Ge replacing In (9-fold site) in In3 La5 O1 (Fmmm) (1 out of 12) was studied in r2SCAN+rVV10, where its substitution energy E_sub equals -0.64 eV.